tetragonal RhNi₂Ta (#139) by r²SCAN, for the best-conducting or the mean polarisation (remark: above a zero of ε1 at 0.65 eV that is too damped to count) -> energy of the lowest plasmon for the best-conducting or the mean polarisation 9.87 eV
CuC5O2N2H3Br (Pmc21) by r²SCAN, for the best-conducting or the mean polarisation -> energy of the lowest plasmon for the best-conducting or the mean polarisation 1.01 eV
Mg8Cu8GaSn7 (F-43m) by r²SCAN, for the best-conducting or the mean polarisation -> energy of the lowest plasmon for the best-conducting or the mean polarisation 2.12 eV
monoclinic Nd₂Pr₃Te₆ (#12) by r²SCAN, for the best-conducting or the mean polarisation -> energy of the lowest plasmon for the best-conducting or the mean polarisation 1.54 eV
orthorhombic Cd₁₁Na₃ (#71), wavelength: 950, thickness: 10 by r²SCAN+rVV10, for the best-conducting or the mean polarisation -> energy of the lowest plasmon for the best-conducting or the mean polarisation 8.08 eV
orthorhombic Ta₂HfC₃ (#71) by r²SCAN, for the best-conducting or the mean polarisation (remark: above a zero of ε1 at 2.27 eV that is too damped to count) -> energy of the lowest plasmon for the best-conducting or the mean polarisation 22.97 eV
tetragonal Ni₂CaSrH₆ (#123) by r²SCAN, for the best-conducting or the mean polarisation -> energy of the lowest plasmon for the best-conducting or the mean polarisation 1.90 eV
cubic Y₃BCl₃ (#214) by r²SCAN, for the best-conducting or the mean polarisation (remark: above a zero of ε1 at 1.37 eV that is too damped to count) -> energy of the lowest plasmon for the best-conducting or the mean polarisation 11.66 eV
trigonal Ta₂NaCN₂ (#164) by r²SCAN, for the best-conducting or the mean polarisation (remark: above a zero of ε1 at 0.97 eV that is too damped to count) -> energy of the lowest plasmon for the best-conducting or the mean polarisation 8.95 eV